{"compound": "Ag₄TiS₄", "space_group": "I4̄2m, no. 121", "method": "r²SCAN", "directionally averaged high-frequency permittivity": 7.08}
{"compound": "ordered In₀.₁₂₅Ga₀.₈₇₅As", "space_group": "F4̄3m, no. 216", "method": "r²SCAN", "directionally averaged high-frequency permittivity": 11.99}